r²SCAN+U run on Cs2Co3FeF12 [R-3m] finished: F 2p electron count per atom (filled states) = 5.7, fluorine 2p band centre (filled states only, Fermi level at zero) = -4.17 eV
HSE06+SOC run on KBePO4 [Pna2_1], n-type conduction finished: Seebeck coefficient at 600 K and a carrier concentration of 1e+18 cm⁻³ = -506 uV/K, Seebeck coefficient at 600 K and a carrier concentration of 1e+19 cm⁻³ = -310 uV/K, Seebeck coefficient at 600 K and a carrier concentration of 1e+20 cm⁻³ = -132 uV/K
PET-OMat-S (machine-learned potential) run on VCoPtPd [I-4m2], neutral Pt on the Pd site, supercell size: 32 atoms, reference: pure elements finished: E_form = -0.39 eV
GGA-PBEsol run on LuCuAs2 [P4/nmm], (100) surface, 9.5 Å film finished: E_surf = 1.33 J m⁻²
r²SCAN run on Er2Ru3Ge5 [Ibam] finished: volume per atom = 17.3 Å³ per atom
OFR2 run on Y3AuAl3Ge2 [P-62m] finished: formation energy = -0.78 eV per atom
r²SCAN run on NiRu2IrAl4 [R-3m] finished: Im ε_inter at ħω = 0.5 eV = 19, Im ε_inter at ħω = 0.75 eV = 19, Im ε_inter at ħω = 1 eV = 20, Im ε_inter at ħω = 1.25 eV = 19, Im ε_inter at ħω = 1.5 eV = 17, Im ε_inter at ħω = 2 eV = 15
rev-vdW-DF2 run on WMoSe4 [Pmma] finished: density = 8.01 g cm⁻³, signed distance to the hull of all other phases (positive above) = -1 meV atom⁻¹
r²SCAN run on SrFeAl4 [Pmma] finished: worst-axis ρ0λ = 110 ×10⁻¹⁶ Ω m²
r²SCAN run on SmPd2Ga2 [I4/mmm] finished: B0 = 107 GPa
r²SCAN run on Pd3Pt3Sn2 [Pmmm] finished: Sn 5p electron count per atom (filled states) = 2.4, tin 5p band centre (filled states only, Fermi level at zero) = -4.85 eV
r²SCAN+rVV10 with HSE06 band edges run on BiSnBS4 [P2_1], Zr substitutional on Bi finished: double acceptor level (1-/2-) above Ev = 1.97 eV, double acceptor level (1-/2-) below Ec = 0.08 eV, triple acceptor level (2-/3-) above Ev = 2.05 eV, triple acceptor level (2-/3-) below Ec = 0.00 eV
r²SCAN run on CrH2 [I4/mmm] finished: B0 = 100 GPa
r²SCAN run on La3Al3Sn2 [Cmcm] finished: Im ε_inter at ħω = 0.5 eV = 40, Im ε_inter at ħω = 0.75 eV = 34, Im ε_inter at ħω = 1 eV = 25, Im ε_inter at ħω = 1.25 eV = 22, Im ε_inter at ħω = 1.5 eV = 21, Im ε_inter at ħω = 2 eV = 17
r²SCAN run on HfTi5C5(010) surface [C2/m], HfTi5C5-terminated, with HfTi5C5 beneath finished: electron work function = 4.03 eV
r²SCAN+U run on Ni2Ge3O8 [C2/m] finished: phonon free energy Fph(50 K) = 77 meV atom⁻¹, phonon free energy Fph(100 K) = 76 meV atom⁻¹, phonon free energy Fph(200 K) = 70 meV atom⁻¹, phonon free energy Fph(298 K) = 57 meV atom⁻¹, phonon free energy Fph(600 K) = -16 meV atom⁻¹, phonon free energy Fph(1000 K) = -166 meV atom⁻¹
r²SCAN run on Zr3Ag2Ga4 [C2/m] finished: unscreened free-electron (Drude) plasma energy = 3.34 eV, smallest principal Drude plasma energy ħω_p = 2.71 eV, position of the lowest plasmon resonance = 14.67 eV, solar absorptance of an opaque sample = 48 %, daylight transmission at 10 nm thickness = 26 %, width of the hyperbolic region = 0.00 eV
GGA-PBEsol run on Ag3GeF7 [R3m] finished: volume per atom = 12.9 Å³ per atom
DFT-LDA run on RbMnS2 [I-4m2] (remark: not the ground state; doubtful) finished: softest optical mode frequency at q = 0 (negative if unstable) = 95.13 cm-1
r²SCAN run on InGa6 [P4/nbm] finished: ε1 at 633 nm = -49, Im(ε) at 633 nm = 35
r²SCAN run on orthorhombic BiF3 finished: Bi a-axis RMS displacement at 298 K = 0.084 Å, √⟨u_b²⟩ of Bi at 298 K = 0.081 Å, rms thermal displacement of Bi atoms parallel to c at 298 K = 0.096 Å, F a-axis RMS displacement at 298 K = 0.122 Å, √⟨u_b²⟩ of F at 298 K = 0.110 Å, rms thermal displacement of F atoms parallel to c at 298 K = 0.124 Å
r²SCAN+rVV10 run on LiNpCl6 [C2/m] finished: ⟨V_Bader⟩(Li) = 3.7 Å^3, ⟨V_Bader⟩(Np) = 16.9 Å^3, ⟨V_Bader⟩(Cl) = 30.8 Å^3
r²SCAN run on FeIr3(221) surface [Pm-3m] finished: E_surf = 2.58 J m⁻²
r²SCAN run on VCoRh [Cm] finished: worst-axis ρ0λ = 16.9 ×10⁻¹⁶ Ω m², spin polarisation of the current = -22 %